| Compound | Space group | Method | Result |
|---|---|---|---|
| ZnNi9O10 | P-1 | r²SCAN+U | unit cell volume (Z = 1) 184.2 Å³; volume per atom 9.210 Å³ |
| SrCo2Ge2 | I4/mmm | BLYP | unit cell volume (10 atoms) 190.6 Å³ |
| MoN | P6̄2m | r²SCAN | unit cell volume (6 atoms) 64.71 Å³ |
| MgTa₂Ir₃Sb₃ | Cc | r²SCAN | unit cell volume (36 atoms) 718.9 Å³ |